{"compound": "magnesium titanium selenide MgTi₂Se₄", "space_group": "C2/m", "method": "HSE", "computed band gap [eV]": 0.79}
{"compound": "Ni₇Au₂ intermetallic", "space_group": "P-31m", "system": "copper substituting for nickel (next to 6 Au and 6 Ni), 1 in every 21 substituted", "method": "GGA-PBEsol", "substitution energy [eV]": -0.11}
{"compound": "rubidium potassium uranium oxide RbKUO₄", "space_group": "I4mm", "method": "r²SCAN", "energy above hull [meV/atom]": 4, "cohesive energy [eV/atom]": 5.48, "density [g/cm³]": 5.50, "formation energy with spin-orbit coupling [eV/atom]": -2.875}
{"compound": "Hf₄WCr intermetallic", "space_group": "P4/mmm", "method": "GGA-PBEsol", "lowest optical phonon at the zone centre (negative if imaginary) [cm⁻¹]": 48.91}
{"compound": "BiSiTe₃", "space_group": "P-31m", "system": "(10-13) slab, outermost layer Te, subsurface Te, half a layer of Si₂Te₂, Bi, Te and Te", "method": "r²SCAN+rVV10", "surface energy [J/m²]": 0.27}
{"compound": "YTaRu₂ intermetallic", "space_group": "Fm-3m", "method": "r²SCAN", "wavelength (dip in reflectance) [nm]": 410, "reflectance (dip in reflectance) [%]": 47}
{"compound": "Pm-3m VRh3(110) on P-43m Cu3NbS4(110)", "method": "r²SCAN+rVV10 with HSE06 band edges", "remark": "this method failed a lab check: a barrier's change between two metals on one substrate", "electron barrier [eV]": 1.27, "hole barrier [eV]": 1.31}
{"compound": "Sc₆Ge₂As₃Te", "space_group": "C2/m", "method": "r²SCAN", "field gradient Vzz (Ge) [×10²¹ V/m²]": 6.48, "field gradient's asymmetry (Ge)": 0.57, "quadrupole coupling size (Ge) [MHz]": 30.7, "highest NQR line (Ge) [MHz]": 4.98, "field gradient Vzz (Te) [×10²¹ V/m²]": 2.60, "field gradient's asymmetry (Te)": 0.03}
{"compound": "ZrRb₂Cl₂Br₄", "space_group": "C2/m", "method": "r²SCAN", "formation energy [eV per atom]": -2.08}
{"compound": "CePtSn", "space_group": "P-62m", "method": "r²SCAN", "magnetic moment [μB per atom]": 0.35}
{"compound": "LaAlSn₂ intermetallic", "space_group": "P4/mmm", "method": "r²SCAN", "mean Bader basin volume (La) [Å³]": 22.7, "mean Bader basin volume (Al) [Å³]": 22.3, "mean Bader basin volume (Sn) [Å³]": 29.1}
{"compound": "ZrNb₂Mn₃ intermetallic", "space_group": "P4/mmm", "method": "r²SCAN", "interband ε2 (3 eV)": 16, "interband ε2 (5 eV)": 11}
{"compound": "Sr₂Au₆Zn₃ intermetallic", "space_group": "R-3c", "method": "r²SCAN", "bulk modulus [GPa]": 86}
{"compound": "MgPd₂Al₅ intermetallic", "space_group": "Immm", "method": "r²SCAN", "states at the Fermi level [per eV per atom]": 0.36}
{"compound": "FeNbTe3", "space_group": "P21/m", "system": "at 300 K", "method": "r²SCAN+rVV10", "frequency below which heat is carried in 100 nm grains (50%) [cm-1]": 48, "frequency below which heat is carried in 100 nm grains (90%) [cm-1]": 88}
{"compound": "Al₂ZnGeN₄", "space_group": "I-42m", "system": "conduction electrons", "method": "r²SCAN + SOC", "Seebeck coefficient at 900 K (doping 1e+18 per cm³) [μV/K]": -474, "Seebeck coefficient at 900 K (doping 1e+19 per cm³) [μV/K]": -280, "Seebeck coefficient at 900 K (doping 1e+20 per cm³) [μV/K]": -114}
{"compound": "15R-ZnS", "space_group": "R3m", "system": "sulfur-on-zinc antisite, at (0, 0, 0), Wyckoff 3a", "method": "r²SCAN with HSE06 band edges", "zero phonon line (hole capture at charge -1) [eV]": 2.00, "relaxation energy (hole capture at charge -1) [eV]": 0.88, "mean phonon energy (hole capture at charge -1) [meV]": 21, "lower bound on the Huang Rhys factor (hole capture at charge -1)": 42.2, "classical barrier to nonradiative capture (hole capture at charge -1) [eV]": 0.36, "emission peak if radiative (hole capture at charge -1) [eV]": 1.12}
{"compound": "CrTa2S6", "space_group": "C2/m", "method": "r²SCAN+rVV10", "log moment slope with log volume": 0.25, "hydrostatic bulk modulus [GPa]": 33.1}
{"compound": "ordered BeSnAs₁.₅P₀.₅", "space_group": "C2", "method": "r²SCAN + SOC", "remark": "The undoped crystal's own electrons and holes change the coefficient by 10 μV/K or more up to 10¹⁸ per cm³ at 900 K, and the second set's often at heavier doping and lower temperature too. Those values hang on the gap, and on giving electrons and holes the same relaxation time. r2SCAN usually makes a gap too narrow. HSE06 gives these bands a gap of 1.26 eV", "undoped conductivity over relaxation time (best conducting, 600 K) [×10¹⁸ per Ω m s]": 0.00090, "undoped conductivity over relaxation time (best conducting, 900 K) [×10¹⁸ per Ω m s]": 0.034, "undoped conductivity over relaxation time (second, 600 K) [×10¹⁸ per Ω m s]": 0.00084, "undoped conductivity over relaxation time (second, 900 K) [×10¹⁸ per Ω m s]": 0.032, "undoped conductivity over relaxation time (third, 600 K) [×10¹⁸ per Ω m s]": 0.00034, "undoped conductivity over relaxation time (third, 900 K) [×10¹⁸ per Ω m s]": 0.014}
{"compound": "Sr2NiGa", "space_group": "R3m", "method": "r²SCAN+rVV10", "states at the Fermi level per eV per atom of its element (Sr 4d)": 0.69, "states at the Fermi level per eV per atom of its element (Ni 3d)": 0.64, "states at the Fermi level per eV per atom of its element (Ga 4s)": 0.049, "states at the Fermi level per eV per atom of its element (Ga 4p)": 1.00}
{"compound": "MgAl4S7", "space_group": "F-43m", "method": "r²SCAN", "density [g/cm³]": 2.10, "energy above competing phases [meV/atom]": 71, "cohesive energy [eV/atom]": 4.33}
{"compound": "YLa₂Ga₃ intermetallic", "space_group": "P4/mmm", "method": "DFT-LDA", "computed band gap [eV]": 0.00}
{"compound": "Sc2Zr4O8Se2S", "space_group": "P3m1", "method": "r²SCAN+rVV10", "volume [Å³ per atom]": 14.2}
{"compound": "WS₂/PtSSe vdW heterojunction", "method": "r²SCAN+rVV10 with HSE06 band edges", "electron barrier from the lower sheet into the upper [eV]": 0.0917}